Calculated properties

[r2SCAN] cubic Bi3 O11 Ru3 (No. 201): average phonon frequency of the Bi atoms = 87 cm-1, average phonon frequency of the Ru atoms = 252 cm-1, average phonon frequency of the O atoms = 426 cm-1